DFT results

## Nb12PtIn3 [Pmmm, #47]
r²SCAN results
E_hull: 22 meV atom⁻¹
cohesive energy per atom: 5.79 eV/atom
N(EF): 1.14 per eV per atom
γ_bare: 43.2 mJ/(mol K²)
mass density: 9.38 g/cm^3
formation energy per atom including spin-orbit coupling: -0.166 eV/atom

## KNpMoO6 [P-31c]
r²SCAN results
E_hull: 144 meV atom⁻¹
cohesive energy per atom: 5.62 eV/atom
N(EF): 0.10 per eV per atom
γ_bare: 2.07 mJ/(mol K²)
mass density: 5.20 g/cm^3
formation energy per atom including spin-orbit coupling: -2.548 eV/atom

## Ba4GaNb3O12 [Im-3m, #229]
r²SCAN results
E_hull: 52 meV atom⁻¹
cohesive energy per atom: 6.22 eV/atom
N(EF): 0.24 per eV per atom
γ_bare: 11.4 mJ/(mol K²)
mass density: 6.69 g/cm^3

## Sr2Ge2Si [C2/m, #12]
r²SCAN results
E_hull: 55 meV atom⁻¹
cohesive energy per atom: 3.74 eV/atom
N(EF): 0.29 per eV per atom
γ_bare: 3.40 mJ/(mol K²)
mass density: 4.43 g/cm^3